First-principles data

monoclinic Bi1 Ge1 Se2 Y4 (P2/m, no. 10) / mBEEF / DOS near EF (about ±0.4 eV): 0.270 states/eV per atom
hexagonal Ba1 Cu1 Sn1 (P-6m2, no. 187), Snᵢ⁰ center, 24-atom host supercell / r²SCAN / DOS near EF (about ±0.4 eV): 0.557 states/eV per atom
orthorhombic Ca1 Mg2 Rh1 (Pnma, no. 62) / HISS / DOS near EF (about ±0.4 eV): 0.405 states/eV per atom
Cd2MnO3 (P63mc) / HSE (remark: not the ground state) / DOS near EF (about ±0.4 eV): 0.037 states/eV per atom / spin polarization near EF: 96.58 % / largest atomic spin magnetic moment: 4.282 μB
tetragonal Co1 Pd1 Si1 (P4/nmm, no. 129) / WC / DOS near EF (about ±0.4 eV): 0.848 states/eV per atom
tetragonal Al2 Co2 Ga2 Mn1 (P4mm, no. 99) / r²SCAN (remark: doubtful) / DOS near EF (about ±0.4 eV): 0.428 states/eV per atom / spin polarization near EF: -5.34 % / largest atomic spin magnetic moment: 2.834 μB
monoclinic Ag3 Cr1 F7 (Cm, no. 8), cell parameters taken from Ag₃TiF₇ / r²SCAN / DOS near EF (about ±0.4 eV): 0.436 states/eV per atom / spin polarization near EF: 65.38 % / largest atomic spin magnetic moment: 2.317 μB
spinel CuCr₂Te₄, noncollinear tetrahedral spin configuration / GGA-PBEsol / DOS near EF (about ±0.4 eV): 0.428 states/eV per atom / largest atomic spin magnetic moment: 2.762 μB / E − E(FM start): 92.22 meV per Cr atom [experiment: CuCr2Te4 (spinel, Fd-3m): ordered moment 3.1118 μB (for Cr, 4.2 K, B site)]
tetragonal Ge1 Mo1 O4 (I4₁md, no. 109) / DFT-LDA / DOS near EF (about ±0.4 eV): 0.580 states/eV per atom / largest atomic spin magnetic moment: 0.000 μB
tetragonal Ge2 Hf1 Ta2 Ti1 (I4mm, no. 107), Nb_Ta center, substitution level 1/10 / HSE / DOS near EF (about ±0.4 eV): 0.383 states/eV per atom
CsCl-type LuZn / HSE / DOS near EF (about ±0.4 eV): 0.540 states/eV per atom / max. Γ phonon freq. (computed cell): 140.6 cm-1
rhombohedral Au1 Ba2 Si1 (R3m, no. 160), Si_Au⁰ center, 28-atom host supercell / HSEsol / DOS near EF (about ±0.4 eV): 0.478 states/eV per atom
1T-VSe₂ (P-3m1, no. 164), Sb_Se center, substitution level 1/18 / rVV10 / DOS near EF (about ±0.4 eV): 0.692 states/eV per atom / spin polarization near EF: 7.51 % / net spin magnetisation per cell: 5.182 μB / largest atomic spin magnetic moment: 1.086 μB
monoclinic In3 Mg1 Sc2 (P2/m, no. 10) / DFT-LDA / DOS near EF (about ±0.4 eV): 0.652 states/eV per atom
trigonal Ag1 Al3 Ni2 (P3m1, no. 156), Va_Ni⁰ center (6-fold site), 24-atom host supercell / DFT-LDA / DOS near EF (about ±0.4 eV): 0.506 states/eV per atom
cubic Fe1 Ga1 Mn1 Mo1 (F-43m, no. 216), Ge_Ga center, substitution level 1/8 / GGA-PBEsol / DOS near EF (about ±0.4 eV): 0.569 states/eV per atom
TiNb4TaC6 (P1), neutral C vacancy (next to 5 Nb and 1 Ti), 36-atom cell / HSE / DOS near EF (about ±0.4 eV): 0.268 states/eV per atom
orthorhombic As1 P2 Sb5 Ti8 (Fmm2, no. 42) / r²SCAN / DOS near EF (about ±0.4 eV): 0.689 states/eV per atom
tetragonal Fe7 Ni2 Pd2 Re3 (P4mm, no. 99), cell parameters taken from Mn₃Fe₇Ni₂Pd₂ / GGA-PBEsol / DOS near EF (about ±0.4 eV): 1.069 states/eV per atom / spin polarization near EF: -20.71 % / largest atomic spin magnetic moment: 2.686 μB
hexagonal Al1 B2 (P6/mmm, no. 191) / OFR2 / DOS near EF (about ±0.4 eV): 0.129 states/eV per atom
tetragonal In1 Sn1 (P4/nmm, no. 129), superlattice with 4/4 periodicity / GGA-PBEsol / DOS near EF (about ±0.4 eV): 0.517 states/eV per atom
tetragonal Au4 Ba2 Ga3 Sn1 (P-4m2, no. 115), Va_Ba⁰ center, 30-atom host supercell / GGA-PBEsol / DOS near EF (about ±0.4 eV): 0.470 states/eV per atom
hexagonal Sc1 Te1 (P6₃/mmc, no. 194), S_Te center (site 2 of 2), with 6.25% sulfur / optB88-vdW (remark: doubtful: the average over energy may be far from the value at the Fermi level itself, and can even change the other way) / DOS near EF (about ±0.4 eV): 0.731 states/eV per atom
orthorhombic As2 Sc3 (Pnma, no. 62) / r2SCAN+D3(BJ) / DOS near EF (about ±0.4 eV): 0.713 states/eV per atom